Computed values

When CuPdSe in C2/m is calculated with r2SCAN, the mean Bader atomic volume of copper is 12.1 Å^3, the mean Bader atomic volume of palladium is 17.0 Å^3 and the mean Bader atomic volume of selenium is 20.6 Å^3. We ran r2SCAN on MgIn2F4 in C2/c and found that its mean Bader atomic volume of magnesium is 4.5 Å^3, its mean Bader atomic volume of indium is 26.8 Å^3 and its mean Bader atomic volume of fluorine is 14.6 Å^3. When PtSiTm in Pnma is calculated with r2SCAN, the mean Bader atomic volume of thulium is 14.2 Å^3, the mean Bader atomic volume of platinum is 24.4 Å^3 and the mean Bader atomic volume of silicon is 15.2 Å^3. We ran r²SCAN+rVV10 on Bi₂GaIn₆ in C2/m and found that its mean Bader atomic volume of indium is 26.0 Å^3, its mean Bader atomic volume of gallium is 22.3 Å^3 and its mean Bader atomic volume of bismuth is 32.9 Å^3. We ran r²SCAN+rVV10 on Bi2SbSe3 in P-3m1 and found that its mean Bader atomic volume of bismuth is 24.4 Å^3, its mean Bader atomic volume of antimony is 33.0 Å^3 and its mean Bader atomic volume of selenium is 31.8 Å^3. We ran r2SCAN on SZnZr₃ in Cmcm and found that its mean Bader atomic volume of zirconium is 17.8 Å^3, its mean Bader atomic volume of zinc is 24.1 Å^3 and its mean Bader atomic volume of sulfur is 20.9 Å^3. When BaS₆Sn₃ in P2₁/m is calculated with r²SCAN+rVV10, the mean Bader atomic volume of barium is 25.1 Å^3, the mean Bader atomic volume of tin is 17.5 Å^3 and the mean Bader atomic volume of sulfur is 27.8 Å^3. When CaCu₈Zn₄ in I4/mmm is calculated with r2SCAN, the mean Bader atomic volume of calcium is 12.9 Å^3, the mean Bader atomic volume of copper is 14.0 Å^3 and the mean Bader atomic volume of zinc is 13.1 Å^3. When BaSr2As4 in Fdd2 is calculated with r²SCAN+rVV10, the mean Bader atomic volume of barium is 27.7 Å^3, the mean Bader atomic volume of strontium is 20.5 Å^3 and the mean Bader atomic volume of arsenic is 35.0 Å^3. When K₄MnNp₃O₁₂ in Im3̄m is calculated with r²SCAN+U, the mean Bader atomic volume of potassium is 17.8 Å^3, the mean Bader atomic volume of manganese is 10.8 Å^3, the mean Bader atomic volume of neptunium is 13.8 Å^3 and the mean Bader atomic volume of oxygen is 14.7 Å^3. We ran r2SCAN on TiNi4Ga3 in P4/mmm and found that its mean Bader atomic volume of titanium is 9.2 Å^3, its mean Bader atomic volume of nickel is 12.8 Å^3 and its mean Bader atomic volume of gallium is 12.4 Å^3. When AlRuTi₆ in C2/m is calculated with r2SCAN, the mean Bader atomic volume of titanium is 14.1 Å^3, the mean Bader atomic volume of ruthenium is 26.8 Å^3 and the mean Bader atomic volume of aluminum is 18.3 Å^3. We ran r2SCAN on CoLaS₃ in Pnma and found that its mean Bader atomic volume of lanthanum is 19.3 Å^3, its mean Bader atomic volume of cobalt is 9.7 Å^3 and its mean Bader atomic volume of sulfur is 21.3 Å^3. When AgV₃ in Cmmm is calculated with r2SCAN, the mean Bader atomic volume of vanadium is 13.2 Å^3 and the mean Bader atomic volume of silver is 17.8 Å^3. We ran r2SCAN on CoS₂Sb in R3̄m and found that its mean Bader atomic volume of cobalt is 9.1 Å^3, its mean Bader atomic volume of antimony is 27.4 Å^3 and its mean Bader atomic volume of sulfur is 19.7 Å^3. When CdF₁₁NaZr₂ in C2/m is calculated with r2SCAN, the mean Bader atomic volume of sodium is 8.8 Å^3, the mean Bader atomic volume of cadmium is 14.3 Å^3, the mean Bader atomic volume of zirconium is 9.5 Å^3 and the mean Bader atomic volume of fluorine is 16.3 Å^3.